DFT results

| compound | space group | functional | me* [mₑ] |
|---|---|---|---|
| trigonal SnInSbO6 | P312 | DFT (r2SCAN) | 0.23 |